Calculated properties

## WNbS₃Se (No. 25)
PBE+D3(BJ) results
N(E) within ~0.4 eV of E_F: 0.413 states/eV per atom

## NiSeO₄ (No. 63)
GGA-PBE results
E_form: -0.62 eV atom⁻¹